crystal  symmetry  theory  remark  result
Al$_5$InN$_5$Sb  Cm, No. 8  DFT-PBEsol  -  volume of the conventional unit cell (24 atoms) 342.6 Å³
KO$_3$Br  R3m, No. 160  SevenNet-0 (machine-learned potential)  -  cell volume V (hexagonal axes) 277.7 Å³; number of atoms in the cell 15; volume per atom 18.52 Å³
Ag3ScGa2Se6  I-4  DFT-PBEsol  -  unit cell volume 1202 Å³; number of formula units Z 4
W$_4$SiTe$_8$  F$\bar{4}$3m, No. 216  r2SCAN+rVV10  -  volume of the unit cell (Z = 4) 1280 Å³
PtRbCsC$_2$  P3m1, No. 156  HSE12+SOC  -  volume of the conventional unit cell (5 atoms) 140.4 Å³
ZrOSe  P2$_1$3, No. 198  DFT-r2SCAN  -  unit cell volume (Z = 4) 199.7 Å³; volume per atom 16.64 Å³
Y3Mg3N  Fd-3m  DFT-r2SCAN  -  unit cell volume (112 atoms) 2517 Å³; volume per atom 22.47 Å³
PtNi2  Immm  MACE-MPA-0 (machine-learned potential)  -  unit-cell volume 76.08 Å³; number of formula units Z 2
Sr2YLuAg2Se6  Cm  DFT-PBEsol  -  cell volume V (Z = 2) 596.2 Å³
Ru$_3$CaO$_{12}$  R3c, No. 161  DFT-r2SCAN  -  conventional cell volume (hexagonal axes, Z = 6) 1788 Å³
W$_2$NaCs$_3$O$_8$  P$\bar{3}$m1, No. 164  DFT-PBEsol  -  unit cell volume 283.5 Å³; number of atoms in the cell 14; volume per atom 20.25 Å³
In$_3$Tm  Pm$\bar{3}$m, No. 221  SevenNet-l3i5 (machine-learned potential)  -  cell volume V (4 atoms) 98.51 Å³
bcc W  -  PW91  -  volume of the conventional unit cell (2 atoms) 32.24 Å³; volume per atom 16.12 Å³
Cu$_3$NaSe$_2$  C2/m, No. 12  DFT-HSE06  -  volume of the unit cell 450.2 Å³; number of formula units Z 4; volume per atom 18.76 Å³
L21 GaTiCo$_2$  -  DFT-r2SCAN  -  unit-cell volume 196.8 Å³; number of formula units Z 4
ZrTiC2  P2/m  optB86b-vdW  -  volume of the unit cell (4 atoms) 47.82 Å³
ZrTiSrSnO$_6$  F$\bar{4}$3m, No. 216  DFT-PBE  -  unit cell volume (Z = 4) 531.9 Å³
Heusler SnCo$_2$Mn  -  DFT-HSE06  doubtful  volume of the conventional unit cell 239.3 Å³; number of atoms in the cell 16
GaSiS  R$\bar{3}$m, No. 166  r2SCAN+D4  -  volume of the unit cell (hexagonal axes) 383.9 Å³; number of atoms in the cell 18
RuIr$_3$O$_8$  Immm, No. 71  MACE-MPA-0 (machine-learned potential)  -  cell volume V 265.3 Å³; number of atoms in the cell 24; volume per atom 11.05 Å³
W$_2$TaSi$_6$  C2/m, No. 12  DFT-PBEsol  -  unit cell volume (Z = 2) 246.4 Å³
ScLu$_2$LaBa$_3$O$_9$  R3, No. 146  DFT-r2SCAN  -  conventional cell volume (hexagonal axes) 793.9 Å³; number of atoms in the cell 48
SnTiSr$_2$O$_6$  P4/m, No. 83  rigid-ion Morse (force field)  doubtful  volume of the unit cell 127.5 Å³; number of formula units Z 1; volume per atom 12.75 Å³
LiGe$_2$  F$\bar{4}$3m, No. 216  DFT-r2SCAN  -  cell volume (12 atoms) 236.0 Å³
Au$_3$Pd$_3$Sc$_2$  R32, No. 155  DFT-r2SCAN  -  unit cell volume (hexagonal axes) 416.2 Å³; number of formula units Z 3; volume per atom 17.34 Å³
ordered Mg$_{0.8}$Zn$_{0.2}$O  C2/m, No. 12  DFT-r2SCAN  -  unit cell volume 187.6 Å³; number of atoms in the cell 20
RuAu$_8$Cs$_8$I$_{15}$Br$_8$  P1, No. 1  r2SCAN+rVV10  -  unit cell volume 1530 Å³; number of formula units Z 1
Sc$_3$SeS$_2$  Immm, No. 71  rMS-RPBEl  -  volume of the unit cell (12 atoms) 227.7 Å³
AgCuSb2  Amm2  DFT-PBEsol  -  unit-cell volume 182.2 Å³; number of atoms in the cell 8
CdPt$_5$Co$_4$  P4/mmm, No. 123  PET-OMat-S (machine-learned potential)  -  unit cell volume (Z = 1) 142.6 Å³
HfSc$_2$CaO$_6$  R$\bar{3}$, No. 148  r2SCAN+rVV10  -  unit cell volume (hexagonal axes, 30 atoms) 414.3 Å³; volume per atom 13.81 Å³
Zn$_2$Au$_2$LaB  P4/mmm, No. 123  MACE-MPA-0 (machine-learned potential)  -  unit cell volume 110.5 Å³; number of formula units Z 1